| Formula | Theory | Remark | Result |
|---|---|---|---|
| bilayer MgCl2 | r2SCAN+rVV10 | this method failed a lab check: normal stiffness | normal stiffness 41.9 GPa/nm |
| two-layer TiTe5 | r2SCAN+rVV10 | - | normal stiffness 44.3 GPa/nm; shear stiffness Ks 5.1 GPa/nm; van der Waals gap (nucleus to nucleus) 2.189 Å |